Formula & Space group & Case & Theory & Remark & Result \\
\hline
LuNiSn4 & Cmmm & - & r2SCAN meta-GGA & - & mean Bader basin volume (Lu) 16.8 Å³; mean Bader basin volume (Ni) 14.3 Å³; mean Bader basin volume (Sn) 26.1 Å³ \\
C$_{13}$H$_{12}$Cl$_2$N$_4$OPb & No. 2 & - & r²SCAN+rVV10 & - & mean Bader charge (Pb) 1.37 e; mean Bader charge (C) 0.33 e; mean Bader charge (O) -1.24 e; mean Bader charge (N) -1.09 e; mean Bader charge (H) 0.12 e; mean Bader charge (Cl) -0.72 e \\
GaTi$_6$Sb$_2$ & No. 189 & - & r2SCAN meta-GGA & metallic, and in good metals electrons carry most of the heat & bulk over shear modulus 2.08; longitudinal sound speed 5.68 km/s; transverse sound speed 3.07 km/s; mean sound speed 3.43 km/s; Debye temperature 389 K; minimum lattice thermal conductivity 0.96 W/(m K) \\
Pd$_6$Sr$_2$Ge$_3$ & No. 189 & - & r2SCAN meta-GGA & - & resistivity times mean free path along worst axis 27.6 ×10⁻¹⁶ Ω m² \\
TaSeS & No. 156 & - & r²SCAN+rVV10 & - & exfoliation energy 23.8 meV/Å² \\
Al$_2$Cu$_3$NiZr$_2$ & No. 156 & - & r2SCAN meta-GGA & - & interband ε2 (3 eV) 17; interband ε2 (5 eV) 10 \\
Ag2MgGeS4 & I-4 & Ag on Mg's site, in the growth that favours it most & r²SCAN with HSE06 band edges & further charges may be stable & formation energy with Fermi level at valence band top (charge +3) 1.04 eV; formation energy with Fermi level at valence band top (charge -1) 1.31 eV; formation energy with Fermi level at valence band top (charge -2) 4.43 eV \\
Ga$_2$SrTe$_4$ & No. 66 & - & r²SCAN+rVV10 & - & bulk modulus 28 GPa \\
MnTa$_4$Si & No. 124 & - & r2SCAN meta-GGA & - & net magnetic moment 0.00 μB/atom \\
Al$_4$Nb$_2$Y & No. 139 & - & MACE-MPA-0 (machine-learned potential) & without LO-TO splitting & highest zone-center phonon frequency 304 cm-1 \\
TiSe$_2$/single-layer Bi$_2$Te$_3$ junction & - & - & r²SCAN+rVV10 & - & unrelaxed work of separation 0.259 J/m²; spacing 3.42 Å; work function of the contact 5.51 eV; change of vacuum level on adding the sheet -0.243 eV \\
PbCs$_2$O$_2$ & No. 2 & Li replacing Pb & the study of a defect in DD-RSH-CAM (with r²SCAN+rVV10's lattice and size correction) & - & defect's donor level by DD-RSH-CAM, below the conduction-band bottom 2.79 eV; defect's acceptor level by DD-RSH-CAM, above the valence-band top 1.94 eV; defect's deepest level by DD-RSH-CAM, from the nearer band edge 1.74 eV \\